According to DFT (PBEsol), Pt4TeS3 (space group I-42m) has a Voigt–Reuss–Hill shear modulus of 25.09 GPa, a VRH-averaged elastic modulus E of 70.66 GPa, a highest phonon frequency at q = 0 for the cell used in the calculation of 415.3 1/cm and a ν_H of 0.408.

According to DFT (PBEsol), hexagonal Ca3SiTe (space group P-6m2) has a Voigt–Reuss–Hill shear modulus of 16.16 GPa, a VRH-averaged elastic modulus E of 42.34 GPa, a ν_H of 0.310, a longitudinal wave speed c_L in a polycrystal of 4.321 km/s, a S-wave velocity of the polycrystalline material of 2.268 km/s and an elastic Debye temperature θ_D of 245.3 K.

According to DFT (PBEsol), CdHg3Se4 (space group P-43m) has a Voigt–Reuss–Hill shear modulus of 14.28 GPa, a VRH-averaged elastic modulus E of 39.24 GPa, a highest phonon frequency at q = 0 for the cell used in the calculation of 177.0 1/cm, an enthalpy of mixing ΔH_mix from the F-43m end members HgSe and CdSe of 3.278 meV/atom, a ν_H of 0.373 and a longitudinal wave speed c_L in a polycrystal of 3.084 km/s.

According to DFT (PBEsol), trigonal SrAlSiH (space group P3m1) has a Voigt–Reuss–Hill shear modulus of 43.76 GPa, a VRH-averaged elastic modulus E of 103.7 GPa, a second-order elastic constant C11 of 153.0 GPa, a second-order elastic constant C12 of 42.31 GPa and a second-order elastic constant C13 of 25.31 GPa.